Q: What does PBE give for rock-salt CaO in Fm-3m?
A: The unit cell volume (Z = 4) is 112.4 Å³ and the volume per atom is 14.05 Å³.

Task: estimate the LDA result for Mg3CdTe4 in P-43m.
Answer: cell volume 261.2 Å³ and number of formula units Z 1

Q: What does HSEsol give for LaBi₁₀CuTa₄O₂₈ in P1, #1?
A: The unit cell volume is 624.8 Å³ and the number of formula units Z is 1.

Task: estimate the r2SCAN result for Hf₄Ru₅Sn in P4/mmm, #123.
Answer: volume of the unit cell 167.5 Å³ and number of formula units Z 1

Q: What does PBEsol give for lithium metavanadate in Cm, #8?
A: The unit-cell volume (Z = 2) is 153.0 Å³.

Q: What does MS0 give for Be₃Hg₂ZnS₆ in P3m1, #156?
A: The unit cell volume is 223.8 Å³ and the number of formula units Z is 1.

Task: estimate the MACE-MPA-0 (machine-learned potential) result for CdHgS₂ in Cm, #8.
Answer: conventional cell volume 427.5 Å³, number of formula units Z 4 and volume per atom 26.72 Å³

Task: estimate the PBEsol result for Pb₃MgS₃Se in R3m, #160.
Answer: conventional cell volume (hexagonal axes, Z = 3) 582.5 Å³

Task: estimate the PBEsol result for LaYSeTe in R3m.
Answer: unit cell volume (hexagonal axes) 331.7 Å³, number of atoms in the cell 12 and volume per atom 27.65 Å³

Q: What does PBE0 give for ZrTe₃O₈ in Ia3̄, #206?
A: The cell volume is 1504 Å³ and the number of atoms in the cell is 96.

Q: What does PBEsol give for Rh5TlAl4 in P4/mmm?
A: The unit cell volume is 140.1 Å³, the number of atoms in the cell is 10 and the volume per atom is 14.01 Å³.

Task: estimate the r2SCAN result for LiCo₃CrS₅ in R3̄m, #166.
Answer: unit cell volume (hexagonal axes, 60 atoms) 1027 Å³

Task: estimate the HSE06 result for Cs₃La₃S₃Te₂Se in Cm, #8.
Answer: conventional cell volume 880.1 Å³, number of formula units Z 2 and volume per atom 36.67 Å³

Q: What does HSE06 give for Rh3Ni5 in I-4m2 (remark: doubtful)?
A: The volume of the conventional unit cell (16 atoms) is 198.6 Å³.

Task: estimate the vdW-DF-cx result for strontium in Fm3̄m, #225.
Answer: unit-cell volume (4 atoms) 208.6 Å³

Task: estimate the PBEsol result for Cr₂Al in I4/mcm, #140.
Answer: cell volume (Z = 4) 154.6 Å³